Calculated properties

Calculations on SrMg8Pd4 (I4/mmm) with r2SCAN yield an optical dielectric constant (real part, 633 nm) of -14 and an ε_2 at 633 nm of 10.

With r2SCAN, we obtain for orthorhombic Pt1 Sc1 (Cmcm) an optical dielectric constant (real part, 633 nm) of -6.4 and an ε_2 at 633 nm of 17.